DFT (r2SCAN) run on chalcopyrite MgSiN2 (space group I-42d) finished: ΔHf = -1.34 eV atom⁻¹
r2SCAN+rVV10 run on C10H16N4O2 (space group P-1) finished: ΔHf = -0.22 eV atom⁻¹
PET-OMat-S (machine-learned potential) run on Co3Ni3Sn2 (space group No. 160) finished: ΔHf = 0.01 eV atom⁻¹
DFT (r2SCAN) run on LuSi2TaO8 (space group I-4m2) finished: ΔHf = -3.23 eV atom⁻¹
DFT (r2SCAN) run on SmTiGe (space group P4/nmm) finished: ΔHf = -0.78 eV atom⁻¹
DFT (r2SCAN) run on PrTh5H3Se10 (space group No. 11) finished: ΔHf = -1.81 eV atom⁻¹
DFT (r2SCAN) run on LiAg2VO4 (space group No. 14) finished: ΔHf = -1.67 eV atom⁻¹
r2SCAN+rVV10 run on cubic CaTiO3 (space group Pm-3m) finished: ΔHf = -3.47 eV atom⁻¹; vs expt.: CaTiO3 (Pnma): formation enthalpy = -1660.6 kJ/mol, or -3.4422 eV/atom (298 K)
r2SCAN+U run on Y4Co3MnO14 (space group No. 166) finished: ΔHf = -2.46 eV atom⁻¹
r2SCAN+rVV10 run on AcGaSe3 (space group No. 12) finished: ΔHf = -1.51 eV atom⁻¹
r2SCAN+rVV10 run on Rb3Ta3W13S32 (space group No. 174) finished: ΔHf = -1.06 eV atom⁻¹
r2SCAN+rVV10 run on Lu2AuO2 (space group No. 139) finished: ΔHf = -2.87 eV atom⁻¹
optB86b-vdW run on Hf3Si2 (space group No. 127) finished: ΔHf = -0.80 eV atom⁻¹
DFT (PBEsol) run on W3TaSi8 (space group No. 123) finished: ΔHf = -0.46 eV atom⁻¹
DFT (r2SCAN) run on SrW5Si3 (space group Pmm2) finished: ΔHf = -0.17 eV atom⁻¹
RPA@r2SCAN run on YNi4Ge (space group No. 65) finished: ΔHf = -0.48 eV atom⁻¹